With HSE06 hybrid DFT, we obtain for InAlO$_3$ (indium aluminum oxide) (#194) a conventional cell volume of 108.2 Å³ and a number of formula units Z of 2. With r2SCAN meta-GGA, we obtain for Rb$_2$SrBeH$_6$ (rubidium strontium beryllium hydride) (#11) a conventional cell volume of 340.8 Å³ and a number of atoms in the cell of 20. Calculations on SrPtBr$_6$ (strontium platinum bromide) (#148) with MS0 yield a conventional cell volume (hexagonal axes) of 755.0 Å³ and a number of atoms in the cell of 24. With r2SCAN meta-GGA, we obtain for Ga$_2$WN$_4$ (gallium tungsten nitride) (#31) a conventional cell volume of 161.4 Å³ and a number of formula units Z of 2. With PET-OMAD-S (machine-learned potential), we obtain for the Bi-Sn compound BiSn (#225) a conventional cell volume (8 atoms) of 245.1 Å³ and a volume per atom of 30.64 Å³. Calculations on BaCaHN (#160) with PBE0 yield a conventional cell volume (hexagonal axes) of 235.6 Å³, a number of atoms in the cell of 12 and a volume per atom of 19.63 Å³. With r2SCAN+U, we obtain for perovskite CrNdO$_3$ a conventional cell volume (20 atoms) of 231.0 Å³. Calculations on CSi5 (Imm2) with GFN1-xTB (tight binding) yield a conventional cell volume (Z = 2) of 213.3 Å³. Calculations on Al$_6$As$_2$PSb$_3$ (#156) with GGA-PBEsol yield a conventional cell volume (Z = 1) of 305.5 Å³. Calculations on Hf$_3$TiS$_8$ (hafnium titanium sulfide) (#166) with r2SCAN meta-GGA yield a conventional cell volume (hexagonal axes) of 797.9 Å³, a number of formula units Z of 3 and a volume per atom of 22.16 Å³. With vdW-DF-C09, we obtain for the Ti-Ag-Al compound Ti$_2$AgAl$_3$ (#156) a conventional cell volume (6 atoms) of 99.92 Å³ and a volume per atom of 16.65 Å³. With HSE06 hybrid DFT, we obtain for CdHgTe$_2$ (cadmium mercury telluride) (#123) a conventional cell volume of 112.1 Å³ and a number of formula units Z of 1. Calculations on CsRbPdSe2 (C2/m) with r2SCAN meta-GGA yield a conventional cell volume of 625.2 Å³ and a number of atoms in the cell of 20. Calculations on MgCoGe (magnesium cobalt germanide) (#129) with r2SCAN meta-GGA yield a conventional cell volume (6 atoms) of 90.96 Å³. Calculations on AsCFeLiO$_7$ (#1) with r2SCAN+U yield a conventional cell volume of 280.7 Å³, a number of atoms in the cell of 22 and a volume per atom of 12.76 Å³. Calculations on RuScAu2O6 (Imma, orthorhombic) with r2SCAN meta-GGA yield a conventional cell volume of 495.6 Å³, a number of atoms in the cell of 40 and a volume per atom of 12.39 Å³.